Gd2YAg2Al [I4mm] | DFT-HSE06 | cell volume V (24 atoms) 588.8 Å³ | volume per atom 24.53 Å³